Calculated properties

Compound & Space group & Method & Total spin moment [μB/formula unit] \\
\hline
Ta3Re2 & I4/mmm & DFT (PBEsol) & 0.00 \\